Simulation summary

ZnPb4Se4Te (I4mm, No. 107); r2SCAN; cell volume: 585.6 Å³; number of formula units Z: 2
ScZn4Ga2 (P2/m, No. 10); HSE06; cell volume: 116.6 Å³; number of formula units Z: 1; volume per atom: 16.66 Å³